Q: What does DFT (PBEsol) give for antiperovskite La3InN in Pm-3m?
A: The unit cell volume is 129.8 Å³ and the number of atoms in the cell is 5.

Task: estimate the r²SCAN+rVV10 result for La5SnTe4 in I4/m.
Answer: unit cell volume 683.6 Å³ and number of formula units Z 2

Q: What does DFT (PBEsol) give for HfGe3Si2N8 in C2?
A: The unit cell volume is 310.9 Å³, the number of formula units Z is 2 and the volume per atom is 11.10 Å³.

Task: estimate the AM05 result for Au5Ag in P-62m.
Answer: unit cell volume (6 atoms) 103.1 Å³

Task: estimate the DFT (PBEsol) result for Ta4Cu3AgAl4 in P2/m.
Answer: unit cell volume 175.5 Å³ and number of atoms in the cell 12

Q: What does r²SCAN+U give for NiF3 in C2/c?
A: The unit cell volume (Z = 4) is 170.6 Å³.

Q: What does rev-vdW-DF2 give for B2NP in P-6m2?
A: The unit cell volume (4 atoms) is 49.07 Å³.

Task: estimate the r²SCAN+D4 result for BiCdO2Cl in P21/m.
Answer: unit cell volume (10 atoms) 186.8 Å³

Q: What does r2SCAN meta-GGA give for Tl2PbZrS4 in C2/c?
A: The unit cell volume (32 atoms) is 831.0 Å³ and the volume per atom is 25.97 Å³.

Q: What does DFT (PBEsol) give for Pb7SSe4Te2 in R-3m?
A: The unit cell volume (hexagonal axes, 42 atoms) is 1233 Å³ and the volume per atom is 29.35 Å³.

Q: What does DFT (PBE) give for TlCdI3 in Cmcm?
A: The unit cell volume (Z = 4) is 777.8 Å³.

Q: What does r²SCAN+rVV10 give for PmLuSe3 in Cmcm?
A: The unit cell volume (20 atoms) is 509.4 Å³.

Q: What does r2SCAN meta-GGA give for HgInS2 in R-3m?
A: The unit cell volume (hexagonal axes, Z = 3) is 259.2 Å³.

Task: estimate the r2SCAN meta-GGA result for K2PbBi2O6 in C2/m.
Answer: unit cell volume (Z = 2) 414.0 Å³

Task: estimate the HSE06 hybrid DFT result for K2In2SnO6 in C2/m.
Answer: unit cell volume (Z = 2) 341.2 Å³

Task: estimate the r2SCAN meta-GGA result for Cd2Zn4SOTe4 in C2.
Answer: unit cell volume 610.0 Å³ and number of formula units Z 2

Q: What does WC give for HfSiC2 in P3m1?
A: The unit cell volume (4 atoms) is 52.60 Å³.

Q: What does MS2 give for WRu2Pt in P4/mmm?
A: The unit cell volume is 56.64 Å³ and the number of formula units Z is 1.

Q: What does vdW-DF3-opt2 give for CaY2SnC in P4/mmm?
A: The unit cell volume (5 atoms) is 116.3 Å³ and the volume per atom is 23.25 Å³.

Task: estimate the r2SCAN meta-GGA result for MgRh2Pt in Imma.
Answer: unit cell volume 231.4 Å³, number of atoms in the cell 16 and volume per atom 14.46 Å³

Task: estimate the PBE+U result for K2V2B2O7 in P-31c.
Answer: unit cell volume (Z = 2) 408.7 Å³ and volume per atom 15.72 Å³

Q: What does DFT (PBEsol) give for Fe4Ni3 in I4/mmm?
A: The unit cell volume (Z = 2) is 154.4 Å³ and the volume per atom is 11.03 Å³.

Q: What does HISS give for MgHgSeTe in Cm?
A: The unit cell volume is 491.3 Å³ and the number of formula units Z is 4.

Q: What does PET-MAD-S 1.6 (machine-learned potential) give for PtZnSi4N4 in P42/mcm?
A: The unit cell volume is 574.4 Å³ and the number of atoms in the cell is 20.

Q: What does HSE06 hybrid DFT give for SrMnSn3 in Pm-3m (remark: not the ground state)?
A: The unit cell volume (5 atoms) is 145.2 Å³.

Q: What does DFT (PBEsol) give for Hg3ZnSe4 in I-42m?
A: The unit cell volume is 432.5 Å³, the number of formula units Z is 2 and the volume per atom is 27.03 Å³.

Q: What does DFT (PBEsol) give for Cs2CaMgI2Br4 in I4/mmm?
A: The unit cell volume is 717.2 Å³ and the number of formula units Z is 2.

Q: What does r2SCAN meta-GGA give for Ti3V5Co8Cu3Si8 in Pmm2?
A: The unit cell volume is 340.2 Å³ and the number of atoms in the cell is 27.

Q: What does DFT (PBEsol) give for pyrite PdSe2?
A: The unit cell volume (Z = 4) is 233.2 Å³.

Task: estimate the rVV10 result for Nb4C2SeSTe2 in Cm.
Answer: unit cell volume 373.5 Å³ and number of formula units Z 2

Q: What does r²SCAN+rVV10 give for YInSe2 in R-3m?
A: The unit cell volume (hexagonal axes) is 336.2 Å³ and the number of formula units Z is 3.

Task: estimate the r²SCAN+rVV10 result for LiZnSiPN4 in Pc.
Answer: unit cell volume 155.8 Å³, number of atoms in the cell 16 and volume per atom 9.740 Å³